According to DFT-r2SCAN, cubic Bi₃Ga₄P (space group P4̄3m) has a volume of 28.6 Å³ per atom.